DFT results

EAM (force field) gives bcc Cu a volume of the unit cell of 23.64 Å³ and a number of atoms in the cell of 2.

r²SCAN gives Ca3O7Sn2 [Cmcm] a volume of the unit cell of 629.8 Å³ and a number of formula units Z of 4.

r²SCAN predicts that Fr3O4Os [I4/mmm] has a volume of the unit cell of 394.9 Å³, a number of formula units Z of 2 and a volume per atom of 24.68 Å³.

SevenNet-l3i5 (machine-learned potential) predicts that Hf2GeO6 [Immm] has a volume of the unit cell of 188.2 Å³ and a number of atoms in the cell of 18.

r²SCAN predicts that BaYAg10 [Pmmm] has a volume of the unit cell (Z = 1) of 257.6 Å³.

r²SCAN gives BaHSb [P1] a volume of the unit cell (6 atoms) of 175.3 Å³.

optB86b-vdW gives CdEr2S4 [Fd-3m] a volume of the unit cell of 1378 Å³ and a number of atoms in the cell of 56.

GGA-PBE predicts that AgPdCrF6 [R3] has a volume of the unit cell (hexagonal axes) of 390.7 Å³ and a number of atoms in the cell of 27.

MACE-MPA-0 (machine-learned potential) gives CdZnSn2Sb4 [I-4] a volume of the unit cell (16 atoms) of 545.0 Å³ and a volume per atom of 34.06 Å³.

r²SCAN gives Co6Ni4PdPt3 [P1] a volume of the unit cell (14 atoms) of 169.9 Å³ and a volume per atom of 12.13 Å³.

GGA-PBE predicts that Pt has a volume of the unit cell of 62.30 Å³, a number of atoms in the cell of 4 and a volume per atom of 15.57 Å³.

GGA-PBEsol predicts that Al2CaO4 [P2_1/m] has a volume of the unit cell of 144.8 Å³ and a number of atoms in the cell of 14.

PET-OMat-S (machine-learned potential) predicts that Ge2PbSeTe2 [P1] has a volume of the unit cell (Z = 2) of 359.5 Å³.

r²SCAN+rVV10 predicts that CsP2RbZn2 [P-3m1] has a volume of the unit cell of 160.1 Å³ and a number of formula units Z of 1.

GGA-PBEsol predicts that BiO6SbSr2 [R-3] has a volume of the unit cell (hexagonal axes) of 441.7 Å³ and a number of formula units Z of 3.

r²SCAN+rVV10 gives GaN [P6_3/mmc] a volume of the unit cell (4 atoms) of 60.71 Å³.

r²SCAN predicts that ClIO6Y2 [P2_12_12] has a volume of the unit cell of 580.4 Å³, a number of formula units Z of 4 and a volume per atom of 14.51 Å³.

GGA-PBEsol predicts that Al2GaInSe6 [R3] has a volume of the unit cell (hexagonal axes, 30 atoms) of 652.6 Å³.

r²SCAN+rVV10 predicts that Ca2PI [R-3m] has a volume of the unit cell (hexagonal axes) of 350.8 Å³ and a number of formula units Z of 3.

r²SCAN predicts that orthorhombic O7Pb2Sb2 [Ima2] has a volume of the unit cell of 620.8 Å³, a number of formula units Z of 4 and a volume per atom of 14.11 Å³.

GGA-PBEsol predicts that ordered In0.75Ga0.25As [R3m] has a volume of the unit cell (hexagonal axes, 24 atoms) of 643.6 Å³.

r²SCAN+rVV10 predicts that Co3Sc2Zr [P4/mmm] has a volume of the unit cell (6 atoms) of 94.26 Å³ and a volume per atom of 15.71 Å³.

r²SCAN gives Ga2GeMgN4 [Pmn2_1] a volume of the unit cell (16 atoms) of 184.6 Å³.

r²SCAN-L predicts that Al6NbRh4Ta [I4/mmm] has a volume of the unit cell of 345.6 Å³ and a number of formula units Z of 2.